Computed values

Q: What does r²SCAN+rVV10 give for AgCuBa3 (space group C2/m, no. 12)?
A: The energy above hull is 30 meV/atom, the cohesive energy is 2.87 eV/atom, the states at Fermi level is 0.81 per eV per atom, the unenhanced Sommerfeld coefficient is 9.50 mJ/(mol K²) and the density is 4.73 g/cm³.

Task: estimate the r2SCAN result for Al11CuY (space group C2/m, no. 12).
Answer: energy above hull 73 meV/atom, cohesive energy 3.78 eV/atom, states at Fermi level 0.43 per eV per atom, unenhanced Sommerfeld coefficient 13.3 mJ/(mol K²) and density 3.42 g/cm³

Q: What does r2SCAN give for NiSn with 3 of 10 Sn atoms replaced by Al (remark: it fails the test of stability)?
A: The volume change on forming from the elements is -7.52 %, the heat of formation is -0.2556 eV/atom and the energy above competing phases is 0.1384 eV/atom.

Q: What does r2SCAN give for Au2V3Ti3 (space group R32, no. 155)?
A: The cohesive energy is 4.64 eV/atom, the states at Fermi level is 0.48 per eV per atom, the unenhanced Sommerfeld coefficient is 9.12 mJ/(mol K²), the density is 9.19 g/cm³ and the formation energy with spin-orbit coupling is -0.316 eV/atom.

Task: estimate the harmonic phonons in HSE06 (as a correction to r²SCAN's) result for pseudowollastonite-type SrSiO3.
Answer: vibrational entropy at 298 K by HSE06 96.5 J/(mol K), harmonic heat capacity at 298 K by HSE06 87.0 J/(mol K), ratio of the lowest phonon gap's upper edge to its lower (1 if there is no gap) by HSE06 1.06, highest phonon at Γ without the LO shift by HSE06 1156 cm⁻¹, most imaginary phonon (negative, or 0 if there is none) by HSE06 0 cm⁻¹ and lowest optical phonon at Γ (negative if imaginary) by HSE06 86 cm⁻¹
As measured, SrSiO3 (C2/c) has a standard entropy of 96.6 J/(mol K) (298 K) and a heat capacity of 21.16 cal/(mol K) (298 K).

Task: estimate the a learned potential, harmonic, at constant volume, without any electrons' part, on a structure that the potential relaxed and DFT didn't result for Ta4Ag2O11 (space group R-3c, no. 167).
Answer: harmonic heat capacity at 298 K by a learned potential 326 J/(mol K)

Q: What does PBEsol+DMFT give for Cu4NiTa (space group F-43m, no. 216)?
A: The electronic heat capacity coefficient γ is 11.922 mJ/(mol K²).

Task: estimate the r2SCAN result for Al2Pt3Sc3 (space group P6_3/mcm, no. 193).
Answer: energy above hull 83 meV/atom, cohesive energy 5.71 eV/atom, states at Fermi level 0.62 per eV per atom, unenhanced Sommerfeld coefficient 11.60 mJ/(mol K²), density 9.01 g/cm³ and formation energy with spin-orbit coupling -1.159 eV/atom

Task: estimate the r²SCAN+rVV10 result for RhPd3Te8 (space group C2/m, no. 12).
Answer: energy above hull 1 meV/atom, cohesive energy 3.65 eV/atom, states at Fermi level 0.33 per eV per atom, unenhanced Sommerfeld coefficient 9.2 mJ/(mol K²), density 8.18 g/cm³ and formation energy with spin-orbit coupling -0.378 eV/atom

Q: What does r2SCAN give for Hg2CuBSe4 (space group I-4, no. 82)?
A: The vibrational entropy (50 K) is 64.8 J/(mol K), the vibrational entropy (100 K) is 138.4 J/(mol K), the vibrational entropy (200 K) is 244.0 J/(mol K), the vibrational entropy (298 K) is 314.4 J/(mol K), the vibrational entropy (600 K) is 447.2 J/(mol K) and the vibrational entropy (1000 K) is 548.0 J/(mol K).

Task: estimate the r2SCAN result for BiAg2Pd2 (space group C2/m, no. 12).
Answer: energy above hull 73 meV/atom, cohesive energy 3.34 eV/atom, states at Fermi level 0.35 per eV per atom, unenhanced Sommerfeld coefficient 4.15 mJ/(mol K²), density 11.73 g/cm³ and formation energy with spin-orbit coupling -0.062 eV/atom

Q: What does PBEsol+DMFT give for Cu4AgPt2Ru (space group R-3m, no. 166) (+0.5% biaxial strain in the (11-20) plane)?
A: The electronic heat capacity coefficient γ is 30.688 mJ/(mol K²).